{"formula": "orthorhombic Ag4Pt3Pd", "sg": "C222", "xc": "GGA-PBEsol", "bulk modulus [GPa]": 184}
{"formula": "tetragonal VInO4", "sg": "I4_1/amd", "xc": "HSE", "calculated least direct gap [eV]": 4.16, "calculated band gap with spin-orbit coupling [eV]": 4.16}
{"formula": "Ge-I", "case": "pair made of substitutional N and substitutional B", "xc": "HSE", "metastable transition level above valence band (-2/-3) [eV]": 0.53, "metastable transition level below conduction band (-2/-3) [eV]": 0.22}
{"formula": "tetragonal CaK2H4", "sg": "I4/mmm", "xc": "r²SCAN", "volume [Å³ per atom]": 20}
{"formula": "monoclinic Ta2Nd2O7Cl2", "sg": "C2/m", "case": "at 600 K", "xc": "r²SCAN", "median free path (heat carriers) [nm]": 11, "median speed (heat carriers) [km/s]": 2.7, "median lifetime (heat carriers) [ps]": 4.0}
{"formula": "trigonal Sc2O2Se", "sg": "P-3m1", "case": "-2% uniaxial strain along [0001]", "xc": "LC-ωPBE", "calculated smallest direct gap [eV]": 7.725, "energy relative to the unstrained cell [meV/atom]": 3.933, "uniaxial stress, positive in tension [GPa]": -4.307}
{"formula": "rhombohedral AlCuPdCa", "sg": "R3m", "xc": "r²SCAN", "reflectance (450 nm) [%]": 52, "reflectance (550 nm) [%]": 63, "reflectance (633 nm) [%]": 69, "reflectance (650 nm) [%]": 70}
{"formula": "monoclinic Si2Te3S", "sg": "Cm", "xc": "optPBE-vdW", "highest zone-centre vibration of the computed cell [cm⁻¹]": 490.6}
{"formula": "orthorhombic Si4C3Ge", "sg": "Pmm2", "case": "+2% biaxial strain in the (001) plane, other dimensions held", "xc": "r²SCAN", "lowest optical phonon at the zone centre (negative if imaginary) [cm⁻¹]": 152.2}
{"formula": "zinc-blende HgSe", "sg": "F-43m", "xc": "r²SCAN+rVV10", "calculated band gap with spin-orbit coupling [eV]": 0.00, "measured": "band gap 0.0 eV (zero-gap material)"}
{"formula": "HfBr4", "sg": "P2/c", "xc": "r²SCAN+rVV10", "field gradient Vzz (Hf) [×10²¹ V/m²]": -8.01, "field gradient's asymmetry (Hf)": 0.43, "quadrupole coupling size (Hf) [MHz]": 653, "highest NQR line (Hf) [MHz]": 137}
{"formula": "Y2BiTe", "sg": "R-3m", "xc": "r²SCAN+rVV10", "elastic constant (C11) [GPa]": 110, "elastic constant (C12) [GPa]": 32.5, "elastic constant (C13) [GPa]": 48.6, "elastic constant (C33) [GPa]": 92.4, "elastic constant (C44) [GPa]": 54.8, "elastic constant (C14) [GPa]": 23.0}
{"formula": "GeTe(11-20) (R3m)/ZnGeP2(110) (I-42d) junction", "xc": "r²SCAN+rVV10 with HSE06 band edges", "conduction offset (film less substrate) [eV]": -0.49}
{"formula": "cubic GdTe(111) slab", "sg": "Fm-3m", "case": "terminated by a half-occupied layer of Te over Gd", "xc": "r²SCAN+rVV10", "tensile surface stress averaged over directions [N/m]": 1.3}
{"formula": "orthorhombic AlPdAu2", "sg": "Fmmm", "xc": "r²SCAN", "formation energy [eV per atom]": -0.4}
{"formula": "TiCoGe", "sg": "Pnma", "xc": "r²SCAN", "density [g/cm³]": 7.317, "mean distance to the nearest neighbour [Å]": 2.437, "lattice constant a [Å]": 6.202, "lattice constant b [Å]": 3.779, "lattice constant c [Å]": 6.950, "mean distance from Co to its 12 nearest neighbours [Å]": 2.650}
{"formula": "trigonal Ir2HfSc2(11-20) slab", "sg": "P-3m1", "case": "6.7 Å film", "xc": "optB88-vdW", "density of states within about 0.2 eV of the Fermi level [states/eV per atom]": 0.896}
{"formula": "monoclinic RhLuLa2O6", "sg": "P2_1/c", "xc": "r²SCAN+SOC", "r2SCAN gap with the coupling [eV]": 2.12}
{"formula": "Cd2SnSiAs4", "sg": "I-4", "case": "Li on Cd's site, site 2c at 0 0.5 0.25", "xc": "DD-RSH-CAM", "transition level above valence band (0/-1) [eV]": 0.02, "transition level below conduction band (0/-1) [eV]": 0.97}
{"formula": "hexagonal Au2ScMgSi2", "sg": "P-6m2", "xc": "GGA-PBEsol", "bulk modulus [GPa]": 113}
{"formula": "ScIn5N6", "sg": "P3m1", "xc": "GGA-PBEsol", "remark": "doubtful: the gap is so narrow that the bands may be inverted", "mean electron effective mass [electron masses]": 0.07}
{"formula": "monoclinic Pt2IrGe4", "sg": "C2/m", "case": "Mössbauer hyperfine parameters of 193Ir", "xc": "r²SCAN", "isomer shift against Ir metal (Ir) [mm/s]": -0.29}
{"formula": "triclinic PtZn3Cd8Te12", "sg": "P1", "xc": "r²SCANh", "density [g/cm³]": 6.00, "energy above competing phases [meV/atom]": 80}
{"formula": "rock-salt InAs", "sg": "Fm-3m", "case": "substitutional S impurity at the As site, 1 in 16", "xc": "HSE", "substitution energy [eV]": -1.3}
{"formula": "tetragonal ZrTi2BaO6", "sg": "P4/mmm", "xc": "r²SCAN", "volume [Å³ per atom]": 12}
{"formula": "orthorhombic In2MgO4", "sg": "Imma", "xc": "HSE", "calculated band gap [eV]": 3.0}
{"formula": "monoclinic MnGeBO5", "sg": "P2_1/m", "xc": "r²SCAN+U", "volume [Å³ per atom]": 10}
{"formula": "pyrite-type MgO2", "xc": "r²SCAN", "static dielectric constant": 6}
{"formula": "triclinic AuGdNd2O6", "sg": "P-1", "xc": "r²SCAN", "distance to the next valence band of its spin [eV]": 0.11}
{"formula": "orthorhombic Ba4NBr3", "sg": "Pmn2_1", "xc": "r²SCAN+rVV10", "field gradient Vzz (N) [×10²¹ V/m²]": -1.40, "field gradient's asymmetry (N)": 0.56, "quadrupole coupling size (N) [MHz]": 0.692, "highest NQR line (N) [MHz]": 0.616}
{"formula": "orthorhombic ZnCaSrSbP", "sg": "Cmc2_1", "xc": "r²SCAN+SOC", "remark": "The undoped crystal's own electrons and holes change the coefficient by 10 μV/K or more up to 10¹⁸ per cm³ at 600 K and up to 10¹⁹ at 900 K, and the second set's often at heavier doping and lower temperature too. Those values hang on the gap, and on giving electrons and holes the same relaxation time. r2SCAN usually makes a gap too narrow. HSE06 gives these bands a gap of 0.61 eV", "undoped conductivity over relaxation time (a, 300 K) [×10¹⁸ per Ω m s]": 0.0060, "undoped conductivity over relaxation time (a, 600 K) [×10¹⁸ per Ω m s]": 0.37, "undoped conductivity over relaxation time (a, 900 K) [×10¹⁸ per Ω m s]": 1.8, "undoped conductivity over relaxation time (b, 300 K) [×10¹⁸ per Ω m s]": 0.0012, "undoped conductivity over relaxation time (b, 600 K) [×10¹⁸ per Ω m s]": 0.071, "undoped conductivity over relaxation time (b, 900 K) [×10¹⁸ per Ω m s]": 0.32}
{"formula": "trigonal FeMnV", "sg": "P3m1", "xc": "r²SCAN", "resistivity times mean free path along worst axis [×10⁻¹⁶ Ω m²]": 24.3, "spin polarisation of current [%]": 8}